crystal; symmetry; functional; remark; logarithmic volume derivative of the magnetic moment; bulk modulus [GPa]; experiment
MoCoNi2; Cmcm; DFT-r2SCAN; -; 4.44; 228; -
Ti2TaZn; P4/mmm, No. 123; DFT-r2SCAN; -; 1.94; 120; -
Ba3Ca2Mg3; Immm; DFT-r2SCAN; -; 2.94; 15.9; -
LuFe2O4; C2/m, No. 12; r2SCAN+U; -; 0.07; 167; bulk modulus = 132 GPa (M1 monoclinic C2/m, powder, 298 K, B0' fixed at 4, synchrotron XRD)
Hf3Zr2Fe2; C2/m, No. 12; DFT-r2SCAN; -; 3.63; 110; -
Sc3CoRu2Ga3; P-62m, No. 189; DFT-r2SCAN; -; 3.16; 129; -
Gd3Pd7P4; C2/m, No. 12; DFT-r2SCAN; -; 0.02; 139; -
Ni8Sb; I4/mmm; DFT-r2SCAN; -; 1.45; 200; -
Nb6MnAs2; P-62m; DFT-r2SCAN; -; 12.3; 180; -
Eu2CdAs2; Cmc21; r2SCAN+rVV10; -; -0.01; 43.7; -
CoPd; R-3m, No. 166; DFT-r2SCAN; -; 0.19; 193; -
V3PtN; Pm-3m, No. 221; DFT-r2SCAN; -; 2.64; 226; -
SrFe2In9; P6/mmm, No. 191; DFT-r2SCAN; -; 1.59; 48.6; -
TaV2Se2S4; P3m1, No. 156; r2SCAN+rVV10; -; 0.61; 33.4; -
MnFe2Ge3; Cmmm; DFT-r2SCAN; -; 2.04; 108; -
Ti2VAl; Fm-3m; DFT-r2SCAN; -; 1.77; 120; -
MnZr2S4; Cm, No. 8; DFT-r2SCAN; -; 0.97; 58.2; -
Sr3GaIrO7; Cm, No. 8; DFT-r2SCAN; -; 0.11; 120; -
RhPt9Al2; P4/mmm; DFT-r2SCAN; -; 2.95; 250; -
CoIr5Al4; P4/mmm, No. 123; DFT-r2SCAN; -; 0.31; 251; -
Nb2CoAl3; P63/mmc; DFT-r2SCAN; -; 3.41; 163; -
VMnCoGa; P-43m, No. 215; DFT-r2SCAN; -; 3.80; 92.6; -
DyMn12; I-4m2, No. 119; DFT-r2SCAN; 4f moments left out; 0.72; 66.8; -
ScMnC2; P63/mmc, No. 194; DFT-r2SCAN; -; 1.13; 174; -